Simulation summary

Q: What does MACE-MPA-0 (machine-learned potential) give for La3Ge2N3O4 (No. 71)?
A: The volume of the unit cell (24 atoms) is 313.5 Å³.

Task: estimate the r²SCAN+rVV10 result for ZrMoO5 (No. 2).
Answer: volume of the unit cell 378.6 Å³ and number of atoms in the cell 28

Q: What does r²SCAN give for Mn3GaC (No. 63)?
A: The volume of the unit cell is 235.6 Å³ and the number of formula units Z is 4.

Task: estimate the MACE-MPA-0 (machine-learned potential) result for CrTiSiN (R3m).
Answer: volume of the unit cell (hexagonal axes, 12 atoms) 136.9 Å³

Task: estimate the MACE-MPA-0 (machine-learned potential) result for YGe3 (I4/mmm).
Answer: volume of the unit cell (32 atoms) 655.4 Å³

Task: estimate the r²SCAN result for MgCo6P4 (No. 187).
Answer: volume of the unit cell 122.8 Å³ and number of atoms in the cell 11

Task: estimate the PBEsol result for BaMoS3 (No. 194).
Answer: volume of the unit cell 219.0 Å³ and number of atoms in the cell 10

Q: What does r²SCAN+rVV10 give for TlSeS (No. 5)?
A: The volume of the unit cell (12 atoms) is 321.8 Å³ and the volume per atom is 26.82 Å³.

Q: What does SevenNet-l3i5 (machine-learned potential) give for TiNiCu (No. 107)?
A: The volume of the unit cell (6 atoms) is 77.16 Å³ and the volume per atom is 12.86 Å³.

Q: What does PBEsol give for TiAuGa2 (P4/mmm)?
A: The volume of the unit cell is 62.89 Å³ and the number of formula units Z is 1.

Task: estimate the r²SCAN+D3(BJ) result for Hf2NbPt (Fm-3m).
Answer: volume of the unit cell (16 atoms) 288.6 Å³

Q: What does PBEsol give for LaScB2S6 (No. 148)?
A: The volume of the unit cell (hexagonal axes) is 643.4 Å³ and the number of formula units Z is 3.

Task: estimate the SevenNet-l3i5 (machine-learned potential) result for ordered Sn0.2Si0.3Ge0.5 (No. 160).
Answer: volume of the unit cell (hexagonal axes) 738.5 Å³ and number of atoms in the cell 30

Q: What does LDA give for Ba2AgSb (No. 225)?
A: The volume of the unit cell (Z = 4) is 527.8 Å³.

Q: What does r²SCAN give for Al8BC5 (R-3m)?
A: The volume of the unit cell (hexagonal axes, 42 atoms) is 495.2 Å³ and the volume per atom is 11.79 Å³.

Task: estimate the r²SCAN+U+rVV10 result for Rb2TlCu2Cl6 (No. 2).
Answer: volume of the unit cell 610.9 Å³, number of atoms in the cell 22 and volume per atom 27.77 Å³

Q: What does AM05 give for rutile titania?
A: The volume of the unit cell (Z = 2) is 62.27 Å³.

Task: estimate the LDA result for CdS (cadmium(II) sulfide) (No. 186).
Answer: volume of the unit cell 192.6 Å³, number of formula units Z 4 and volume per atom 24.08 Å³

Q: What does PBE give for Mg2Zn3O5 (C2/m)?
A: The volume of the unit cell (20 atoms) is 199.2 Å³ and the volume per atom is 9.962 Å³.

Q: What does PET-OMat-S (machine-learned potential) give for UMn2Ge2 (No. 139)?
A: The volume of the unit cell is 165.4 Å³ and the number of atoms in the cell is 10.

Q: What does PET-OMAD-S (machine-learned potential) give for Mg2ZnTe3 (No. 193)?
A: The volume of the unit cell (12 atoms) is 325.2 Å³.

Task: estimate the r²SCAN result for CrPt2Cu (No. 123).
Answer: volume of the unit cell (Z = 1) 55.27 Å³ and volume per atom 13.82 Å³

Q: What does PBE give for α-tungstic oxide (No. 130)?
A: The volume of the unit cell (16 atoms) is 226.2 Å³ and the volume per atom is 14.14 Å³.

Task: estimate the r²SCAN result for Rb2FeI4 (No. 4).
Answer: volume of the unit cell 633.2 Å³ and number of formula units Z 2

Q: What does PET-OMAD-S (machine-learned potential) give for YPb3S4 (No. 221)?
A: The volume of the unit cell (8 atoms) is 195.1 Å³.

Task: estimate the r²SCAN result for Hf2Te (No. 139).
Answer: volume of the unit cell 130.7 Å³ and number of formula units Z 2

Task: estimate the PBE+D3(BJ) result for α-elemental bismuth.
Answer: volume of the unit cell (hexagonal axes, 6 atoms) 206.8 Å³

Q: What does HSE06+D3 give for ZnGa2SnAs4 (I-42m)?
A: The volume of the unit cell is 371.4 Å³ and the number of atoms in the cell is 16.

Task: estimate the r²SCAN result for BaSrZn2Sn2 (P-3m1).
Answer: volume of the unit cell 179.3 Å³ and number of formula units Z 1

Task: estimate the r²SCAN result for Li2HfN2 (No. 164).
Answer: volume of the unit cell (5 atoms) 49.45 Å³

Task: estimate the r²SCAN+rVV10 result for GaBr2 (gallium(II) bromide) (No. 12).
Answer: volume of the unit cell 374.4 Å³, number of atoms in the cell 12 and volume per atom 31.20 Å³

Q: What does r²SCAN give for Nb3Al (triniobium aluminide) (No. 123)?
A: The volume of the unit cell is 69.84 Å³, the number of formula units Z is 1 and the volume per atom is 17.46 Å³.